| crystal | space group | method | result |
|---|---|---|---|
| In3AlAs4 | P-43m | r2SCAN+rVV10 | S_vib(50 K) 40.8 J/(mol K); S_vib(100 K) 106.4 J/(mol K); S_vib(200 K) 211.2 J/(mol K); S_vib(298 K) 283.2 J/(mol K); S_vib(600 K) 417.6 J/(mol K); S_vib(1000 K) 518.4 J/(mol K) |
| NaSr2PuO6 | P21/c | r2SCAN meta-GGA | S_vib(50 K) 22 J/(mol K); S_vib(100 K) 71 J/(mol K); S_vib(200 K) 167 J/(mol K); S_vib(298 K) 244 J/(mol K); S_vib(600 K) 400 J/(mol K); S_vib(1000 K) 524 J/(mol K) |
| Cs4Ag3CuF12 | Im-3m | r2SCAN meta-GGA | energy above the ground-state hull 0.0 meV per atom; atomisation energy per atom 3.46 eV atom⁻¹; Fermi-level density of states 0.13 per eV per atom; γ_bare 6.0 mJ/(mol K²); ρ 5.64 g/cc |
| GdNiSn | P63/mmc | PBEsol+DMFT | linear specific heat coefficient γ 4.944 mJ/(mol K²) |